Simulation summary

C5H7Cl4N2Sb [P2_1/c]
functional: r2SCAN+rVV10
closest N–H contact distance: 1.01 Å
closest C–H contact distance: 1.08 Å
closest C–N contact distance: 1.33 Å
closest H–Cl contact distance: 2.26 Å
closest Sb–Cl contact distance: 2.40 Å

CuBe2GaTe4 [I-42m]
functional: an optimally tuned hybrid (PBE-based, with a spin-orbit correction)
calculated lowest direct band gap minus fundamental band gap from the optimally tuned hybrid: 0.81 eV

γ-AgI(111)A/hexagonal MoTe2(0001) stack, lattice match 2
functional: r2SCAN+rVV10 with HSE06 band edges
hole barrier from AgI into MoTe2: 0.0486 eV
electron barrier from MoTe2 into AgI: 1.12 eV

Ca3Ga4Al4 [Immm]
functional: r²SCAN
bulk resistivity times mean free path along the axis where the product is largest: 44.1 ×10⁻¹⁶ Ω m²

Tl2SrCl4 [P4_122]
functional: r2SCAN+rVV10
ΔE_hull: 80 meV atom⁻¹
cohesive energy Ec: 3.58 eV/atom
density: 4.70 g/cm3
formation energy E_f calculated with spin–orbit coupling (SOC): -1.823 eV/atom

CsPa(AsO4)2 [P-3m1]
functional: r2SCAN shifted to the HSE06 gap
refractive index n (λ → ∞): 1.65
electronic part of the relative permittivity (εel): 2.73
589 nm refractive index: 1.67
Δn(λ → ∞): 0.044
589 nm birefringence: 0.046
constringence: 39

rhombohedral Y2C(0001)/rhombohedral KTbS2(0001), lattice match 2
functional: r2SCAN+rVV10 with HSE06 band edges
remark: this method failed a lab check: a barrier's change between two metals on one substrate; 4f levels left out
Ec − EF at the interface: 2.87 eV
EF − Ev at the interface: 0.268 eV

ordered Sn0.75Ge0.25O2 [P-4m2], at 10 GPa
functional: DD-r2SCANH
calculated direct band gap: 5.475 eV

ordered Zn0.5Hg0.5S0.5Se0.5 [Cm], -3% biaxial strain in the (10-10) plane, indexed on the ordered cell
functional: GGA-PBEsol
calculated electronic gap between occupied and empty levels: 0.197 eV

Y3Fe2Sn4 [P-1]
functional: r²SCAN
remark: metallic, and in good metals electrons carry most of the heat
B/G ratio: 1.82
longitudinal elastic wave velocity (vl): 4.38 km/s
shear wave velocity: 2.46 km/s
average acoustic velocity: 2.74 km/s
Debye temperature TD: 284 K
κL,min: 0.63 W/mK

Sc2OBr2 [C2/m]
functional: HSE
calculated minimum vertical gap between the valence and conduction bands: 0.75 eV

ZB gallium monoarsenide, As_Ga-Be_Ga associate
functional: HSE
(+/0) CTL above the VBM: 0.74 eV
(+/0) CTL below the CBM: 0.61 eV
(0/-) CTL above the VBM: 1.10 eV
(0/-) CTL below the CBM: 0.25 eV

perovskite HoVO3
functional: r2SCAN+U
density: 7.91 g/cm3

FeB2O4 [P-1]
functional: r2SCAN+U
single-crystal elastic constant C24: 18.1 GPa
single-crystal elastic constant C25: -29.0 GPa
single-crystal elastic constant C26: -30.2 GPa
single-crystal elastic constant C34: -7.0 GPa
single-crystal elastic constant C35: -13.0 GPa
single-crystal elastic constant C36: -11.7 GPa

ordered Ba0.5Sr0.25Ca0.25S [P2/m]
functional: B1WC
calculated band gap Eg: 3.10 eV

NiTiTe2 [Cmce]
functional: r2SCAN+rVV10
plasma energy ħω_p: 1.83 eV
rms electron group velocity at EF: 3.53 ×10⁵ m/s
product of electrical resistivity ρ and carrier mean free path λ: 54.8 ×10⁻¹⁶ Ω m²
min. plasma freq.: 0.94 eV
maximum plasma frequency: 2.44 eV
ρλ product along the best axis: 32.8 ×10⁻¹⁶ Ω m²